Calculated properties

compound	symmetry	functional	result
triclinic Cu2InRuO6	#2	r²SCAN	shear modulus 54.3 GPa; Young's modulus 142 GPa; Poisson ratio 0.31; density 6.52 g/cm³; hydrostatic bulk modulus 106 GPa; universal anisotropy index 1.4
hexagonal Ti2AuAl3	#194	r²SCAN	states at the Fermi level per eV per atom of its element (Ti 3d) 1.36; states at the Fermi level per eV per atom of its element (Au 5d) 0.090; states at the Fermi level per eV per atom of its element (Al 3p) 0.15
orthorhombic La2Mg4NiPt	#38	r²SCAN	nearest neighbours (Mg–Ni) 2.75 Å; nearest neighbours (Mg–Pt) 2.80 Å; nearest neighbours (La–Ni) 2.85 Å; nearest neighbours (La–Pt) 2.94 Å
orthorhombic BiCuO3	#62	r²SCAN	shear modulus 34.3 GPa; Young's modulus 81.9 GPa; Poisson ratio 0.19; density 7.38 g/cm³; hydrostatic bulk modulus 42.9 GPa; universal anisotropy index 1.9